Computed values

| compound | symmetry | case | functional | remark | result |
|---|---|---|---|---|---|
| Sc₂Se₃ | Fddd | Br on the Se site, site 16e at 0.37 0.12 0.12, in the growth that favours it most | r²SCAN with HSE06 band edges | further charges may be stable | energy of formation for net charge +1 with the electron chemical potential at the VBM -1.07 eV; energy of formation for net charge 0 with the electron chemical potential at the VBM 0.37 eV |
| V₇Nb₂Ta₂Ge | P3̄m1 | - | GGA-PBEsol | - | magnetization M 0.00 Bohr magnetons per atom |
| TlCuS₂ | P4̄m2 | - | BEEF-vdW | - | c44 26.64 GPa; Poisson's ratio (Voigt–Reuss–Hill average) 0.331; polycrystalline longitudinal elastic wave velocity v_l 3.618 km s⁻¹; aggregate shear-wave velocity V_S 1.818 km s⁻¹; Debye temperature derived from elastic moduli 211.4 K |
| Mg₃PbBr₈ | R3̄m | - | r²SCAN+rVV10 | - | E above hull 46 meV/atom; E_coh per atom 3.20 eV per atom; mass per unit volume 4.38 g/cm^3; SOC-corrected formation energy -1.474 eV per atom |
| CoSbO₃ | P4/nmm | - | r²SCAN+U+rVV10 | - | mass per unit volume 5.90 g/cm^3; decomposition energy ΔE_d (compound minus competing phases) 271 meV/atom |
| (112̄0) Ni₂Co₃Y surface | P6/mmm | - | r²SCAN | - | surface energy σ 2.02 J/m2 |
| (111) Y₇LaO₁₂ surface | I2₁2₁2₁ | top layer 3 O, then 3 O and 3 O, from the bulk band edges | HSE | - | surface electron affinity χ 1.18 eV |
| K2NiH6 | Fm-3m | - | r²SCAN | - | E above hull 0.0 meV/atom; E_coh per atom 2.54 eV per atom; mass per unit volume 1.91 g/cm^3 |
| Ga₂Y₄O | I4/mmm | - | r²SCAN | - | absolute value of eQV_zz/h at the oxygen nucleus 2.89 MHz; highest nuclear quadrupole resonance frequency of oxygen 0.866 MHz |
| CrMgSe₂ | P4/mmm | - | r²SCAN | - | wavelength of the dip in R(λ) 710 nm; reflectance at the dip 3 % |
| SnPtSe₄ | P2/m | at 600 K | r²SCAN+rVV10 | - | median velocity of phonons carrying heat along the best-conducting direction 2.1 km s⁻¹; median lifetime of phonons carrying heat along the best-conducting direction 10 ps |
| Np₃YNa₄Se₈ | R3̄m | - | r²SCAN+rVV10 | - | effective DOS N_v (T = 300 K) 7.6e+19 cm⁻³; energy separation to the next valence band of the same spin 0.00 eV; energy spacing ΔE between the α- and β-spin valence-band tops 1.69 eV |
| AlCdSbSe | R3m | - | PET-OMat-S (machine-learned potential) | without LO-TO splitting | top zone-centre optical mode 329 cm-1 |
| Pd₆YGe₄ | P6̄m2 | - | r²SCAN | - | ħω_p 3.08 eV; Fermi velocity v_F (rms) 4.02 ×10⁵ m/s; λ × ρ_0 24.1 ×10⁻¹⁶ Ω m²; minimum plasma frequency 2.92 eV; highest plasma frequency ω_p in any direction 3.38 eV; resistivity scaling figure of merit ρλ for the best axis 18.1 ×10⁻¹⁶ Ω m² |
| AuMgO₂ | Cmmm | - | r²SCAN | - | DOS(E_F) 0.11 per eV per atom |
| CuScY | Pnma | - | r²SCAN | - | DOS(E_F) 0.66 per eV per atom |
| K6InTe4Cl | P63mc | - | r²SCAN+rVV10 shifted to the HSE06 gap | - | photon energy hν at the 1 per micron onset of direct absorption 2.98 eV; calculated absorption onset energy minus bandgap 0.08 eV; photon energy hν at the 10 per micron onset of direct absorption 3.44 eV; optical absorption coefficient for vertical transitions at a wavelength of 589 nm 0.00 per μm; theoretical maximum power conversion efficiency of a 0.5 μm thick solar cell from direct absorption 4.8 % |
| Ti6ZnSb | Pm-3 | - | GGA-PBEsol | - | B_0 124 GPa |
| Rb2VBr5 | I4mm | - | mBEEF | - | magnetization M 0.25 Bohr magnetons per atom |
| PuPaLi₂Cl₈ | P1̄ | - | r²SCAN+rVV10 | - | magnitude of the Pa spin magnetic moment with spin-orbit coupling 1.16 μB; magnitude of the Pu spin magnetic moment with spin-orbit coupling 4.96 μB; net spin magnetisation including spin-orbit coupling 6.77 μB per formula unit |
| TaRuCu2 | I4/mmm | Mo substituting for Ru, 1 in 9 | r²SCAN+rVV10 | - | energy of substitution 1.34 eV |
| delafossite AgRhO2 | R-3m | C on O's site | DD-RSH-CAM | further charges may be stable | (0/-) CTL above the VBM 1.39 eV; (0/-) CTL below the CBM 1.03 eV; (-/2-) CTL above the VBM 1.98 eV; (-/2-) CTL below the CBM 0.44 eV |
| AlCu₂Y | R3̄m | - | optB88-vdW | - | E_f -0.41 eV per atom |
| monoclinic Cu₂SiS₃ | - | - | a fit to the RPA's screening (on r²SCAN's bands) | - | screening wave vector 1.31 Å⁻¹ |
| Rh₂CoHf | P4/mmm | - | r²SCAN | - | real part of the dielectric function at 633 nm 15; imaginary part of the dielectric constant at a wavelength of 633 nm 19 |
| AuGaAl | F-43m | - | r²SCAN | - | shear modulus of elasticity 30.9 GPa; Young modulus 84.8 GPa; Poisson's coefficient ν 0.37; mass per unit volume 8.90 g/cm^3; bulk modulus under hydrostatic loading 110 GPa; universal anisotropy index A^U 0.83 |
| B2 MnNi | Pm3̄m | +3% uniaxial strain along [111] | DFT-LDA | - | lowest Γ-point phonon frequency excluding acoustic modes (imaginary reported as negative) 235.0 cm-1 |
| Mo₂La₂O₉ | P1 | mobile holes (h⁺) | r²SCAN with spin–orbit coupling | The holes are so heavy that they may hop rather than move in bands, which the calculation assumes | Seebeck coefficient S at T = 900 K and doping concentration 1e+18 cm⁻³ 818 μV/K; Seebeck coefficient S at T = 900 K and doping concentration 1e+19 cm⁻³ 619 μV/K; Seebeck coefficient S at T = 900 K and doping concentration 1e+20 cm⁻³ 421 μV/K; Seebeck coefficient S at T = 900 K and doping concentration 1e+21 cm⁻³ 221 μV/K |
| CdCa₂O₃ | P3̄m1 | on the lattice of Ca2MgO3 | r²SCAN | - | Debye temperature derived from elastic moduli 570.4 K |
| AlRu₃Y₂ | P6₃/mmc | - | r²SCAN | - | Y 4d PDOS at E_F (states/eV/Y atom) 0.49; Ru 4d PDOS at E_F (states/eV/Ru atom) 0.64; Al 3p PDOS at E_F (states/eV/Al atom) 0.30 |
| SnNiHf₂ | P2₁/m | - | r²SCAN | - | ħω_p 3.64 eV; Fermi velocity v_F (rms) 4.06 ×10⁵ m/s; λ × ρ_0 16.0 ×10⁻¹⁶ Ω m²; minimum plasma frequency 2.64 eV; highest plasma frequency ω_p in any direction 4.70 eV; resistivity scaling figure of merit ρλ for the best axis 10.0 ×10⁻¹⁶ Ω m² |
| HfSiO₄ | I4₁/amd | complex of P on the Si site and N on the O site | PBE0 | N_O–P_Si(+6) may not be converged; N_O–P_Si(+5) may not be converged; the host may rearrange around N_O–P_Si(+6) | (6+/5+) CTL above the VBM 0.66 eV |